Computed values

According to r²SCAN+U+rVV10, Ni₃Mo₄O₁₅ [P1̄, #2] has a ΔEf of -1.73 eV/atom.

According to r²SCAN+U+rVV10, MnGa₂I₆Cl₂ [C2/m, #12] has a ΔEf of -0.81 eV/atom.

At the DFT-r2SCAN level, V₂RhPd₈ [C2/m, #12] shows a ΔEf of -0.17 eV/atom.

At the DFT-r2SCAN level, Li₃La₃Bi₄ [I4̄3d, #220] shows a ΔEf of -0.88 eV/atom.

At the r²SCAN+rVV10 level, V₄C₃ [C2/m, #12] (remark: doubtful: it includes the strain energy of another functional's geometry) shows a ΔEf of -0.59 eV/atom.

At the DFT (LDA) level, ZrAuHg₄ [P6/mmm, #191] (remark: doubtful: it includes the strain energy of another functional's geometry) shows a ΔEf of -0.10 eV/atom.

At the PET-OMAD-S (machine-learned potential) level, Mg6SSe2Te3 [Pm] shows a ΔEf of -1.03 eV/atom.

According to PET-OMat-S (machine-learned potential), Ga2AlSb3 [F222] has a ΔEf of 0.05 eV/atom.